First-principles data

| formula | symmetry | case | theory | remark | result |
|---|---|---|---|---|---|
| Zn₄TeSe₃ | R3m, #160 | Te_Zn, at (0, 0, 0.49), Wyckoff 3a | HSE | further charges may be stable | ε(+/0) − Ev 0.02 eV; Ec − ε(+/0) 1.49 eV; ε(0/−) − Ev 1.21 eV; Ec − ε(0/−) 0.31 eV; ε(−/2−) − Ev 1.41 eV; Ec − ε(−/2−) 0.11 eV |
| HgCd₃S₄ | P-43m, #215 | F_S | r²SCAN+rVV10 with HSE06 band edges | further charges may be stable | ε(+/−) − Ev 1.57 eV; Ec − ε(+/−) 0.10 eV |
| MgSeO4 | Cmcm | interstitial Mg | r²SCAN with HSE06 band edges | further charges may be stable | ε(2+/+) − Ev 3.19 eV; Ec − ε(2+/+) 2.15 eV; ε(+/0) − Ev 3.41 eV; Ec − ε(+/0) 1.94 eV |
| Rb₂Zn₂AsP | P-6m2, #187 | Gd_Zn, Wyckoff position 1c at (1/3, 2/3, 0) | r²SCAN+rVV10 with HSE06 band edges | further charges may be stable; 4f levels left out | ε(+/0) − Ev 0.76 eV; Ec − ε(+/0) 0.42 eV |
| Pb₂B₂O₅ | P1, #1 | Tl_Pb, at (0.57, 0.95, 0.86), Wyckoff 1a | HSE | - | ε(+/0) − Ev 0.88 eV; Ec − ε(+/0) 2.89 eV; ε(0/−) − Ev 0.88 eV; Ec − ε(0/−) 2.88 eV |
| BiInTe₂ | R3m, #160 | Sn_In | r²SCAN+rVV10 with HSE06 band edges | The perfect crystal gains by a distortion that a defect or a carrier set off in another calculation, so it is probably unstable at 0 K, and these numbers are for the undistorted form | ε(0/−) − Ev 0.00 eV; Ec − ε(0/−) 0.15 eV |
| β-silicon triboride | - | Sb_Si, Wyckoff site 8i, x = 0.23, y = 0.25, z = 0.56 | r²SCAN with HSE06 band edges | further charges may be stable | ε(+/0) − Ev 2.13 eV; Ec − ε(+/0) 0.05 eV |
| Ba₅Se₄S | Immm, #71 | Vac_Ba, at (0, 0, 0), Wyckoff 2a | r²SCAN+rVV10 with HSE06 band edges | further charges may be stable | ε(4+/2+) − Ev 0.07 eV; Ec − ε(4+/2+) 2.76 eV; ε(2+/−) − Ev 0.54 eV; Ec − ε(2+/−) 2.29 eV; ε(−/2−) − Ev 0.83 eV; Ec − ε(−/2−) 2.01 eV |
| WSb₂O₆ | P-1, #2 | Sbᵢ | r²SCAN with HSE06 band edges | further charges may be stable | ε(5+/3+) − Ev 0.84 eV; Ec − ε(5+/3+) 1.61 eV |
| NaYRuH₆ | F-43m, #216 | Vac_H | DD-RSH-CAM | - | ε(+/0) − Ev 2.59 eV; Ec − ε(+/0) 2.48 eV; ε(0/−) − Ev 4.05 eV; Ec − ε(0/−) 1.03 eV |
| Li5TaO5 | C2/m | Tm on Li's site, site 4i at 0.29 0 0.15 | HSE | further charges may be stable; 4f levels left out | ε(2+/+) − Ev 4.41 eV; Ec − ε(2+/+) 0.96 eV |
| Ca3Ti2O7 | Cmc21 | interstitial H | r²SCAN with HSE06 band edges | - | ε(+/−) − Ev 3.76 eV; Ec − ε(+/−) 0.30 eV |
| orthorhombic inverse perovskite Sr₃SiO | - | B_Si | r²SCAN+rVV10 with HSE06 band edges | - | ε(+/0) − Ev 0.05 eV; Ec − ε(+/0) 0.66 eV; ε(0/−) − Ev 0.37 eV; Ec − ε(0/−) 0.33 eV |
| CaAl2Si2-type BaMg2As2 | P-3m1 | Al on Mg's site | HSE | - | ε(+/0) − Ev 1.64 eV; Ec − ε(+/0) 0.03 eV |
| Ca₄SiN₄ | P2₁/c, #14 | Vac_Ca, at (0.35, 0.65, 0.23) on a 4e lattice site | r²SCAN with HSE06 band edges | - | ε(−/2−) − Ev 1.19 eV; Ec − ε(−/2−) 1.28 eV |
| GeAt4O12 | P-1 | N on O's site, site 2i at 0.19 0.04 0.19 | r²SCAN with HSE06 band edges | further charges may be stable | ε(3+/−) − Ev 1.25 eV; Ec − ε(3+/−) 2.05 eV |
| BaMgO2 | Cmcm | Mg vacancy | r²SCAN with HSE06 band edges | - | ε(2+/+) − Ev 0.65 eV; Ec − ε(2+/+) 4.04 eV; ε(−/2−) − Ev 1.58 eV; Ec − ε(−/2−) 3.10 eV |
| Cd3BeS4 | P-43m | interstitial S | r²SCAN with HSE06 band edges | - | ε(2+/+) − Ev 0.31 eV; Ec − ε(2+/+) 2.44 eV; ε(+/0) − Ev 0.69 eV; Ec − ε(+/0) 2.07 eV; ε(0/2−) − Ev 2.07 eV; Ec − ε(0/2−) 0.68 eV |
| lanthanum vanadate | P2₁/c, #14 | Laᵢ | HSE | - | ε(3+/0) − Ev 3.25 eV; Ec − ε(3+/0) 1.90 eV |
| monoclinic ZrO2 | P21/c | Mg on Zr's site next to interstitial F | HSE | Mg_Zr–F_i(-1) can rearrange into a lower defect; Mg_Zr–F_i can rearrange into a lower defect | ε(−/3−) − Ev 2.14 eV; Ec − ε(−/3−) 3.07 eV |
| Y4GeTe4 | C2/m | Mn on Y's site, site 4i at 0.41 0 0.09 | r²SCAN+rVV10 with HSE06 band edges | - | ε(0/−) − Ev 0.03 eV; Ec − ε(0/−) 0.14 eV |
| CsAs2Se3 | Pnma | F on Se's site, site 8d at 0.12 0.51 0.34 | r²SCAN+rVV10 with HSE06 band edges | - | ε(+/0) − Ev 1.30 eV; Ec − ε(+/0) 0.78 eV |
| Zn₈Se₇S | F-43m, #216 | F_Se, Wyckoff site 24g, x = 0.5, y = 0.25, z = 0.25 | HSE | - | ε(+/−) − Ev 2.08 eV; Ec − ε(+/−) 0.39 eV |
| In2Se3 | Cc | Zn on In's site, site 4a at 0.03 0.26 0.5 | HSE | further charges may be stable | ε(0/−) − Ev 0.18 eV; Ec − ε(0/−) 1.30 eV |
| GaAl₄Sb₅ | Imm2, #44 | Vac_Al, crystallographic site 4d, (x, y, z) = (0, 0.4, 0.0) | r²SCAN+rVV10 with HSE06 band edges | further charges may be stable | ε(+/−) − Ev 0.34 eV; Ec − ε(+/−) 1.26 eV; ε(−/2−) − Ev 0.75 eV; Ec − ε(−/2−) 0.85 eV; ε(2−/3−) − Ev 0.84 eV; Ec − ε(2−/3−) 0.76 eV |
| RbIn₅S₈ | C2/m, #12 | Mn_In, Wyckoff site 4i, x = 0.15, y = 0, z = 0.42 | DD-RSH-CAM | further charges may be stable | ε(3+/−) − Ev 0.77 eV; Ec − ε(3+/−) 1.97 eV |
| baddeleyite-type hafnium oxide | - | Ca_Hf-Lu_Hf associate | HSE | the host may rearrange around Ca_Hf–Lu_Hf(+2); the host may rearrange around Ca_Hf–Lu_Hf(+1) | ε(2+/+) − Ev 0.25 eV; Ec − ε(2+/+) 5.44 eV |
| AgHg₂GaS₄ | I-42m, #121 | Hg_Ga | r²SCAN with HSE06 band edges | - | ε(+/−) − Ev 0.36 eV; Ec − ε(+/−) 0.83 eV |
| β-sodium gallate | - | Mn_Ga | r²SCAN with HSE06 band edges | - | ε(2+/+) − Ev 1.16 eV; Ec − ε(2+/+) 3.49 eV; ε(+/0) − Ev 2.35 eV; Ec − ε(+/0) 2.30 eV; ε(0/−) − Ev 3.87 eV; Ec − ε(0/−) 0.78 eV |
| InAl₄Sb₅ | Imm2, #44 | Mg_Al, crystallographic site 4d, (x, y, z) = (0, 0.2, 0.0) | HSE | - | ε(0/−) − Ev 0.03 eV; Ec − ε(0/−) 1.57 eV |
| tetragonal magnesium orthotitanate | - | Nb_Ti | HSE | - | ε(+/0) − Ev 4.25 eV; Ec − ε(+/0) 0.98 eV |
| stannite copper cadmium tin selenide | I-42m, #121 | Vac_Cu | HSE | - | ε(0/−) − Ev 0.04 eV; Ec − ε(0/−) 0.57 eV |